WMo2Co2 in I4mm, no. 107 | EAM (force field) | unit cell volume (10 atoms): 142.0 Å³ | volume per atom: 14.20 Å³
NiCu5 in P-3m1, no. 164 | DFT-r2SCAN | unit cell volume (6 atoms): 67.41 Å³
Ti6GeSb2 in P-62m, no. 189 | DFT-r2SCAN | unit cell volume (Z = 1): 161.8 Å³ | volume per atom: 17.98 Å³
Ba2Ti2Fe2As4O in I4/mmm, no. 139 | DFT-PBEsol | unit cell volume: 420.8 Å³ | number of formula units Z: 2 | volume per atom: 19.13 Å³
Ga8Se7S in P3m1, no. 156 | SevenNet-0+D3(BJ) (machine-learned potential) | unit cell volume (16 atoms): 390.0 Å³ | volume per atom: 24.38 Å³
Co in Fm-3m | DFT-r2SCAN | unit cell volume (4 atoms): 43.36 Å³
Y2GaAlN4 in C2/m, no. 12 | PET-OMAD-S (machine-learned potential) | unit cell volume: 183.9 Å³ | number of formula units Z: 2
Ga6PAs5 in P-4m2 | GFN1-xTB (tight binding) | unit cell volume (Z = 1): 285.2 Å³ | volume per atom: 23.77 Å³
AgZrSe2 in P-3m1, no. 164 | r²SCAN-L | unit cell volume: 87.62 Å³ | number of formula units Z: 1
CaLaSn in P63/mmc, no. 194 | PET-MAD-S 1.6 (machine-learned potential) | unit cell volume: 184.1 Å³ | number of formula units Z: 2 | volume per atom: 30.68 Å³
Be4Si3CN8 in C2, no. 5 | DFT-r2SCAN | unit cell volume (32 atoms): 258.2 Å³ | volume per atom: 8.069 Å³
GaAl2B2P5 in R3m, no. 160 | PET-OMat-S (machine-learned potential) | unit cell volume (hexagonal axes): 511.5 Å³ | number of formula units Z: 3 | volume per atom: 17.05 Å³
Sc3FeGa3 in C2/m | DFT-r2SCAN | unit cell volume (Z = 4): 521.4 Å³ | volume per atom: 18.62 Å³
SrCaYO3 in C2/m, no. 12 | DFT-PBEsol | unit cell volume (Z = 4): 347.2 Å³
Zr3Au in P4/mmm, no. 123 | EAM (force field) (remark: doubtful: it relaxed to a cell whose proportions differ from the given one's by over 8%) | unit cell volume: 90.05 Å³ | number of atoms in the cell: 4
sellaite (MgF2) | SevenNet-l3i5 (machine-learned potential) | unit cell volume: 67.79 Å³ | number of atoms in the cell: 6
MgZn2Cd3Se3Te3 in Cm | PET-MAD-S 1.6 (machine-learned potential) | unit cell volume (24 atoms): 704.8 Å³ | volume per atom: 29.37 Å³
RbLi2SbBr6 in R-3, no. 148 | DFT-PBEsol | unit cell volume (hexagonal axes): 1003 Å³ | number of atoms in the cell: 30
Na2GeBr3Cl in Amm2 | DFT-PBEsol | unit cell volume: 396.6 Å³ | number of formula units Z: 2
Pb2Sn2TeSSe2 in Pm, no. 6 | DFT-PBEsol | unit cell volume: 225.2 Å³ | number of formula units Z: 1 | volume per atom: 28.15 Å³
CsRh2As2 in I4/mmm | rev-vdW-DF2 | unit cell volume: 236.2 Å³ | number of formula units Z: 2
Li2FeS2 in P3m1, no. 156 | DFT-r2SCAN | unit cell volume (5 atoms): 81.30 Å³
MnCoPd3Cu3 in Pmm2, no. 25 | DFT-PBE | unit cell volume: 108.6 Å³ | number of formula units Z: 1
CaY3Ge3 in R3c, no. 161 | DFT-r2SCAN | unit cell volume (hexagonal axes): 1054 Å³ | number of atoms in the cell: 42
alpha-Zr in P63/mmc, no. 194 | EAM (force field) | unit cell volume (2 atoms): 46.37 Å³ | volume per atom: 23.19 Å³
Pb3Cd2SeTe4 in R-3m, no. 166 | MACE-MPA-0 (machine-learned potential) | unit cell volume (hexagonal axes, 30 atoms): 947.0 Å³
HfNbC2 in P4/mmm, no. 123 | DFT-r2SCAN | unit cell volume (4 atoms): 47.38 Å³
LaBO3 in R3m, no. 160 | DFT-r2SCAN | unit cell volume (hexagonal axes, Z = 3): 183.3 Å³
HgZn3Te2S2 in Cm, no. 8 | Stillinger-Weber (force field) | unit cell volume: 404.3 Å³ | number of atoms in the cell: 16 | volume per atom: 25.27 Å³
LaMg2Ga6 in Immm, no. 71 | DFT-r2SCAN | unit cell volume: 369.0 Å³ | number of formula units Z: 2
Sr2IrRuFe2Si4 in C222, no. 21 | DFT-r2SCAN | unit cell volume: 353.1 Å³ | number of atoms in the cell: 20
body-centered cubic Ta | DFT (LDA) | unit cell volume: 34.36 Å³ | number of atoms in the cell: 2 | volume per atom: 17.18 Å³